formula & symmetry & functional & result \\
\hline
trigonal intermetallic AlIr2Sn2 & P-3m1 & r²SCAN & volume of the unit cell 90.61 Å³; number of atoms in the cell 5 \\
trigonal In3GaP4 (indium gallium phosphide) & P3m1 & GFN1-xTB (tight binding) & conventional cell volume 202.7 Å³; number of formula units Z 1 \\
monoclinic intermetallic Ni7AuIn4 & P2/m & GGA-PBEsol & cell volume V (Z = 1) 166.2 Å³ \\
monoclinic Sn3S4Se2 & C2/m & DFT-LDA & volume of the conventional unit cell (Z = 2) 408.2 Å³ \\
hexagonal Nb4InC2Se & P-6m2 & r2SCAN-L & cell volume V (8 atoms) 123.2 Å³ \\
trigonal K2SnS6O21 & P-3 & r²SCAN & unit cell volume 915.0 Å³; number of atoms in the cell 60 \\
cubic intermetallic TaNiCuAl & F-43m & GGA-PBEsol & volume of the unit cell (Z = 4) 213.1 Å³ \\
tetragonal intermetallic MoCo4Ga3 & P4/mmm & PET-OMat-S (machine-learned potential) & unit cell volume 97.54 Å³; number of formula units Z 1 \\
rhombohedral Pt6SbAsTe2 & R3m & r²SCAN & unit-cell volume (hexagonal axes, 30 atoms) 616.8 Å³ \\
orthorhombic intermetallic ZrRhPdPt & Pmmm & OFR2 & unit cell volume (4 atoms) 62.19 Å³; volume per atom 15.55 Å³ \\
tetragonal intermetallic Ru2Rh3Al5 & P4/mmm & r²SCAN & cell volume 132.0 Å³; number of atoms in the cell 10; volume per atom 13.20 Å³ \\
orthorhombic intermetallic Sr3Pd4Al4 & Immm & r²SCAN & unit cell volume (22 atoms) 462.7 Å³ \\